- Ba4Au (Pm-3m): r²SCAN field gradient Vzz (Au) 0.00 ×10²¹ V/m²
- Li5ReO6 (C2/m, #12), interstitial oxygen (O_i): r2SCAN with HSE06 band edges unpaired electrons (charge +3) 1, unpaired electrons (charge +2) 0.00, unpaired electrons (charge +1) 1, unpaired electrons (charge 0) 0.00